monoclinic Y₃Ir₂Sn₄ (space group C2/m) by r²SCAN => calculated E_g (with SOC) 0.00 eV
orthorhombic Ta₂AuAl (space group Pmmm) by r²SCAN => calculated E_g (with SOC) 0.00 eV
Si₀.₂₄₂Sn₀.₇₅₈Se₂ (space group P3̄m1), configurationally random alloy by HSE => calculated E_g (with SOC) 1.09 eV, calculated minimum direct band gap over the sampled k-points 2.18 eV, calculated E_g bowing factor 0.58 eV, SOC-corrected bandgap bowing parameter 0.40 eV
cubic PbS (space group Fm3̄m) by HSE => calculated E_g (with SOC) 0.44 eV [expt.: band gap = 0.41 eV (direct)]